Calculated properties

Within r2SCAN, kesterite Cu2ZnSnSe4 (space group I-4) is found to have a unit cell volume of 369.6 Å³ and a number of atoms in the cell of 16. Within PET-OMat-S (machine-learned potential), Ca2CuO2Cl2 (space group I4/mmm) is found to have a unit cell volume (14 atoms) of 234.8 Å³ and a volume per atom of 16.77 Å³. Within r2SCAN, hcp Ni (space group P63/mmc) is found to have a unit cell volume (2 atoms) of 21.12 Å³. Within LDA, TiPtCu2 (space group P4/mmm) is found to have a unit cell volume of 52.24 Å³ and a number of atoms in the cell of 4. MoWS2Se2 (space group Cm) was studied in rVV10, where its unit cell volume equals 239.4 Å³ and its number of formula units Z equals 2. Ba2ScBiO6 (space group Fm-3m) was studied in r2SCAN, where its unit cell volume equals 589.1 Å³ and its number of atoms in the cell equals 40. red lead (Pb3O4) (space group Pbam) was studied in PBEsol, where its unit cell volume (14 atoms) equals 232.6 Å³. Within PBEsol, Cd4Te3S (space group Pm-3m) is found to have a unit cell volume of 203.3 Å³, a number of formula units Z of 1 and a volume per atom of 25.42 Å³. Within HSE06, hieratite (potassium hexafluorosilicate) is found to have a unit cell volume of 550.4 Å³ and a number of formula units Z of 4. Within r2SCAN, CuZn3Ga (space group Cmcm) is found to have a unit cell volume of 285.6 Å³ and a number of formula units Z of 4. Within r2SCAN, SrCu2O4 (space group I4_1/a) is found to have a unit cell volume of 335.4 Å³ and a number of formula units Z of 4. Ti3N2 (space group R-3c) was studied in r²SCAN+rVV10, where its unit cell volume (hexagonal axes, Z = 6) equals 331.8 Å³ and its volume per atom equals 11.06 Å³. PdSeS (space group P21/c) was studied in MACE-MPA-0 (machine-learned potential) (remark: doubtful: it relaxed to a cell whose proportions differ from the given one's by over 8%), where its unit cell volume equals 280.7 Å³, its number of formula units Z equals 4 and its volume per atom equals 23.39 Å³. Cs2SnI2Cl4 (space group I4/mmm) was studied in r²SCAN+rVV10, where its unit cell volume equals 625.9 Å³, its number of formula units Z equals 2 and its volume per atom equals 34.77 Å³. Within r²SCAN+D3(BJ)-ATM, ZrTi3C4 (space group I4/mmm) is found to have a unit cell volume of 173.6 Å³, a number of formula units Z of 2 and a volume per atom of 10.85 Å³. RbIn4 (space group I4/mmm) was studied in r²SCAN+rVV10, where its unit cell volume (10 atoms) equals 301.8 Å³. MgSn2O5 (space group Cmcm) was studied in MACE-MPA-0 (machine-learned potential), where its unit cell volume equals 428.5 Å³ and its number of formula units Z equals 4. Ba2Ge (space group Pnma) was studied in r²SCAN+rVV10, where its unit cell volume equals 456.8 Å³ and its number of formula units Z equals 4. Within PBEsol, LaRh3B2 (space group P6/mmm) is found to have a unit cell volume of 80.14 Å³ and a number of atoms in the cell of 6. Within r2SCAN, Ba2NpVO6 (space group Fm-3m) is found to have a unit cell volume (Z = 4) of 580.0 Å³ and a volume per atom of 14.50 Å³. Within r2SCAN, Hg3SSe2 (space group I-4m2) is found to have a unit cell volume of 343.4 Å³, a number of atoms in the cell of 12 and a volume per atom of 28.61 Å³. W2C (space group Pbcn) was studied in PBEsol, where its unit cell volume (12 atoms) equals 147.6 Å³. Within vdW-DF-cx, lead hydroxychloride (Pb(OH)Cl) (space group C2/m) is found to have a unit cell volume of 276.3 Å³, a number of formula units Z of 4 and a volume per atom of 17.27 Å³. Within r²SCAN+D3(BJ), AuSF (space group C2/m) is found to have a unit cell volume (Z = 4) of 217.3 Å³.